Calculated properties

compound, space group, case, method, remark, result
CuAu-ordered Ga₀.₅Al₀.₅As, -, conduction electrons, HSE06 with spin–orbit coupling, -, absolute Seebeck coefficient S(T = 900 K) at doping level N = 1e+18 cm⁻³ -567 μV K⁻¹; absolute Seebeck coefficient S(T = 900 K) at doping level N = 1e+19 cm⁻³ -374 μV K⁻¹; absolute Seebeck coefficient S(T = 900 K) at doping level N = 1e+20 cm⁻³ -212 μV K⁻¹; absolute Seebeck coefficient S(T = 900 K) at doping level N = 1e+21 cm⁻³ -105 μV K⁻¹
Ca₂BrClF₂, No. 99, at 300 K, r2SCAN+rVV10, -, lattice thermal conductivity (κl) along [100] 4.3 W m⁻¹ K⁻¹; lattice thermal conductivity along the b axis 4.3 W m⁻¹ K⁻¹; lattice part of the thermal conductivity along c 1.6 W m⁻¹ K⁻¹
MgSc₂HfN₄, No. 10, -, r2SCAN shifted to the HSE06 gap, -, calculated optical absorption onset relative to Eg 1.16 eV; direct absorption onset at α = 10 μm⁻¹ 2.18 eV; α_dir(589 nm) 6.2 per μm; η_max of an ideal 0.5 μm thick solar cell (direct transitions only) 10.1 %
Ba₅Mg₄In, No. 123, -, r2SCAN meta-GGA, -, barium 5p occupation number per atom 6.0; Ba 5p-band center vs. EF (occupied states) -14.22 eV; indium 5s occupation number per atom 1.7; In 5s-band center vs. EF (occupied states) -4.96 eV; indium 5p occupation number per atom 2.8; In 5p-band center vs. EF (occupied states) -0.92 eV
"iron-cobalt-boron-phosphorus glass (54 at.% Fe, 20 at.% Co, 9 at.% B and 17 at.% P)", -, -, r2SCAN meta-GGA, a learned potential made the glass, harmonic heat capacity at 500 K 0.493 kJ/(kg K); harmonic heat capacity at 600 K 0.500 kJ/(kg K)
Ti₂W₂C₃, No. 12, -, r2SCAN meta-GGA, -, formation enthalpy -0.58 eV per atom
LiMnCl₃, No. 148, -, r2SCAN+U, -, E_above_hull 13 meV/atom; density ρ 2.70 g/cm3
Ag3Mn3VSe8, R-3m, -, r2SCAN meta-GGA, -, formation enthalpy -0.58 eV per atom
matlockite-type BaBrF, P4/nmm, -, r2SCAN meta-GGA, -, formation enthalpy -3.44 eV per atom
Sc₂Pt, No. 62, (112) facet, r2SCAN meta-GGA, -, WF 3.53 eV
PtAlSn, No. 216, -, r2SCAN meta-GGA, -, orbital-resolved DOS at EF for Pt 5d (eV⁻¹ per Pt atom) 0.14; orbital-resolved DOS at EF for Al 3p (eV⁻¹ per Al atom) 0.27; orbital-resolved DOS at EF for Sn 5s (eV⁻¹ per Sn atom) 0.051; orbital-resolved DOS at EF for Sn 5p (eV⁻¹ per Sn atom) 0.40
Li₂CaPaSe₄, No. 119, -, r2SCAN meta-GGA, -, net magnetization 0.00 Bohr magnetons per atom